Computed values

r²SCAN run on HfZrSb (I4/mmm, no. 139) finished: energy above hull = 61 meV/atom, cohesive energy = 5.45 eV/atom, states at Fermi level = 0.57 per eV per atom, unenhanced Sommerfeld coefficient = 4.05 mJ/(mol K²), density = 9.73 g/cm³, formation energy with spin-orbit coupling = -0.589 eV/atom
r²SCAN run on La3RuGe2 (Pnma, no. 62) finished: energy above hull = 22 meV/atom, cohesive energy = 5.09 eV/atom, states at Fermi level = 0.58 per eV per atom, unenhanced Sommerfeld coefficient = 8.16 mJ/(mol K²), density = 6.90 g/cm³
r2SCAN+U run on KCu2UBr8 (P-1, no. 2) finished: energy above hull = 82 meV/atom, states at Fermi level = 0.40 per eV per atom, unenhanced Sommerfeld coefficient = 11.4 mJ/(mol K²), density = 4.23 g/cm³, states at Fermi level with spin-orbit coupling = 0.39 per eV per atom
r²SCAN run on Sc6GeAs3S2 (C2/m) finished: energy above hull = 13 meV/atom, cohesive energy = 5.22 eV/atom, states at Fermi level = 0.21 per eV per atom, unenhanced Sommerfeld coefficient = 5.9 mJ/(mol K²), density = 4.43 g/cm³
r²SCAN run on La2Al17 (R-3m) finished: energy above hull = 23 meV/atom, cohesive energy = 3.81 eV/atom, states at Fermi level = 0.49 per eV per atom, unenhanced Sommerfeld coefficient = 21.8 mJ/(mol K²), density = 3.50 g/cm³
r²SCAN run on Y8RuAl3 (P63mc, no. 186) finished: energy above hull = 2 meV/atom, cohesive energy = 4.52 eV/atom, states at Fermi level = 0.80 per eV per atom, unenhanced Sommerfeld coefficient = 22.7 mJ/(mol K²), density = 4.68 g/cm³
r²SCAN run on CsCl-type YbAg finished: energy above hull = 0.0 meV/atom, cohesive energy = 2.79 eV/atom, states at Fermi level = 1.02 per eV per atom, unenhanced Sommerfeld coefficient = 4.80 mJ/(mol K²), density = 9.86 g/cm³, formation energy with spin-orbit coupling = -0.353 eV/atom; vs experimental value: density 9.36 g/cm³ (high-temperature form, CsCl type, X-ray density, X-ray diffraction)
r²SCAN run on Cr3Ga (P4/mmm, no. 123) finished: energy above hull = 33 meV/atom, cohesive energy = 3.36 eV/atom, states at Fermi level = 0.14 per eV per atom, unenhanced Sommerfeld coefficient = 1.32 mJ/(mol K²), density = 6.90 g/cm³